Calculated properties

HSE06 run on AgCr2BiBr8 (space group I422) (remark: not the ground state) finished: unit-cell volume = 679.9 Å³, number of atoms in the cell = 24
r2SCANh run on Ag2HgSiSe4 (space group I-42m) finished: unit cell volume = 412.2 Å³, number of atoms in the cell = 16
r2SCAN run on Mg2In (space group P-62m) finished: unit cell volume (Z = 3) = 203.7 Å³
HSE06 run on Ba2ZnBi2 (space group Cmc21) finished: unit-cell volume (Z = 4) = 770.5 Å³, volume per atom = 38.53 Å³
LDA run on GaAlTe2Se (space group Cc) finished: unit cell volume = 560.4 Å³, number of atoms in the cell = 20
r2SCAN run on RbAl2PS6 (space group I4cm) finished: unit cell volume (Z = 4) = 1174 Å³
PET-MAD-S 1.6 (machine-learned potential) run on alpha-aluminium oxide finished: unit cell volume (hexagonal axes, Z = 6) = 255.4 Å³
r2SCAN run on ordered Sc0.4In0.4Al0.2N (space group R-3m) finished: cell volume V (hexagonal axes, 30 atoms) = 337.6 Å³
PET-MAD-S 1.6 (machine-learned potential) run on Si7C (space group P-43m) finished: volume of the unit cell (8 atoms) = 137.9 Å³
GFN1-xTB (tight binding) run on CuAgCl2 (space group P-4m2) finished: unit cell volume = 95.27 Å³, number of formula units Z = 1
HSE06 run on GaAlTeO6 (space group P42nm) finished: volume of the conventional unit cell (18 atoms) = 179.1 Å³
r2SCAN run on Sc6Zr2O (space group C2/m) finished: volume of the unit cell (18 atoms) = 384.3 Å³, volume per atom = 21.35 Å³